Within perturbation theory for the dielectric response (r²SCAN), KMgP (P4/nmm, tetragonal) is found to have a high-frequency dielectric constant ε_∞ used in the polaron model of 5.34.
KScSe2 (R-3m, rhombohedral) was studied in perturbation theory for the dielectric response (r²SCAN), where its high-frequency dielectric constant ε_∞ used in the polaron model equals 5.82.